{"formula": "monoclinic Ca2Rh2Ga3Sn", "sg": "Cm", "xc": "r²SCAN", "energy above hull (E_hull) [meV/atom]": 41, "cohesion energy [eV per atom]": 4.04, "DOS at EF [per eV per atom]": 0.46, "unenhanced Sommerfeld coefficient γ [mJ/(mol K²)]": 8.72, "volumetric mass density [g/cc]": 6.44, "spin-orbit-corrected formation energy per atom [eV per atom]": -0.687}
{"formula": "tetragonal Sc5In2Al", "sg": "I4/mmm", "xc": "r²SCAN", "energy above hull (E_hull) [meV/atom]": 84, "cohesion energy [eV per atom]": 3.96, "DOS at EF [per eV per atom]": 0.60, "unenhanced Sommerfeld coefficient γ [mJ/(mol K²)]": 11.36, "volumetric mass density [g/cc]": 4.49}